Calculated properties

1. Y3CoAl in C2/m: DFT-r2SCAN net spin moment 0.00 Bohr magnetons per atom
2. CuSF in No. 2: DFT-r2SCAN net spin moment 0.00 Bohr magnetons per atom
3. Mn2Os2O7 in No. 98: DFT-r2SCAN net spin moment 0.00 Bohr magnetons per atom
4. NpNi2 in Fd-3m: DFT (LDA) net spin moment 1.14 Bohr magnetons per atom; vs measured: saturation moment per atom = 0.333 μB (cubic Laves phase (MgCu2 type), magnetization)
5. Y2CoSe in No. 63: DFT-r2SCAN net spin moment 0.00 Bohr magnetons per atom
6. AgV6O15 in No. 2: r²SCAN+U net spin moment 0.05 Bohr magnetons per atom
7. GdNiGa3 in No. 107: DFT-r2SCAN net spin moment 0.00 Bohr magnetons per atom
8. Y2FeCo2 in No. 64: DFT-r2SCAN net spin moment 0.00 Bohr magnetons per atom
9. Ag16Cu8MoP7Se32 in No. 1: DFT-r2SCAN (remark: the magnetic order is undecided) net spin moment 0.02 Bohr magnetons per atom
10. NbVCo in Imma: DFT-r2SCAN net spin moment 0.00 Bohr magnetons per atom
11. CuMnAs in No. 129, (001) in-plane biaxial strain of -2%: PBEsol+SOC (remark: not the ground state) net spin moment 0.86 Bohr magnetons per atom
12. Ti5VZn2 in No. 139: DFT-r2SCAN net spin moment 0.26 Bohr magnetons per atom
13. CdSnIrO6 in P312: DFT-r2SCAN (remark: the magnetic order is undecided) net spin moment 0.00 Bohr magnetons per atom
14. KLiTiF6 in No. 62: DFT-r2SCAN net spin moment 0.00 Bohr magnetons per atom
15. Hf2VSi2 in No. 127: DFT-r2SCAN net spin moment 0.00 Bohr magnetons per atom
16. tetragonal Mn2Sb in P4/nmm: DFT-r2SCAN net spin moment 0.29 Bohr magnetons per atom; vs measured: saturation moment per atom = 0.633 μB
17. Na2MnF6 in No. 162: SOGGA11-X net spin moment 0.33 Bohr magnetons per atom
18. LiSc2Ti2N5 in No. 86: DFT-HSE06 net spin moment 0.00 Bohr magnetons per atom
19. FeCo2PdNi4 in No. 47: DFT-r2SCAN net spin moment 1.21 Bohr magnetons per atom
20. YMn2Cd in No. 160: DFT-PBEsol (remark: doubtful) net spin moment 0.08 Bohr magnetons per atom
21. Ba2Si in No. 62: DFT-HSE06 net spin moment 0.00 Bohr magnetons per atom
22. HfRu3C in No. 221: DFT-r2SCAN net spin moment 0.00 Bohr magnetons per atom
23. Rb2UNpN4 in No. 10: DFT-r2SCAN net spin moment 0.38 Bohr magnetons per atom
24. Fe2Co5Si(100) surface in No. 55, 9.6 Å thin film: DFT-r2SCAN net spin moment 1.77 Bohr magnetons per atom
25. CuAl2O4 in No. 8: DFT-r2SCAN net spin moment 0.14 Bohr magnetons per atom
26. RbIO3 in No. 160: HSE06+D3 net spin moment 0.00 Bohr magnetons per atom
27. VCo3Al2 in No. 123, +1.2% strain applied along the [001] axis: TASK net spin moment 0.38 Bohr magnetons per atom
28. SrFePdAl5 in No. 44: DFT-r2SCAN net spin moment 0.28 Bohr magnetons per atom
29. Rh2In3Sb in No. 119: DFT-r2SCAN net spin moment 0.00 Bohr magnetons per atom
30. Cu2NiSiS4 in No. 121: DFT-HSE06 (remark: not the ground state) net spin moment 0.25 Bohr magnetons per atom
31. MgBeSiC2 in No. 156: HSE06+D3 net spin moment 0.00 Bohr magnetons per atom
32. Mn2AuN in No. 11: DFT-r2SCAN net spin moment 0.00 Bohr magnetons per atom